Calculated properties

GaSb containing 10^20.45 Cd atoms/cm³, grown at 700 °C and anion richness 0.75 (0 = anion-poor, 1 = anion-rich)
functional: HSE (33% exact exchange) defect energies in mass action
supersaturation: 0.234 eV

Be-doped diamond (C) with a dopant concentration of 10^19 cm⁻³, annealed at 600 °C after growth at 1100 °C and a hydrogen pressure of 10^−1 bar
functional: VASP (PBEsol)
remark: hydrogen from H2 or its compound with the anion, whichever gives it the lower chemical potential
supersaturation: 3.49 eV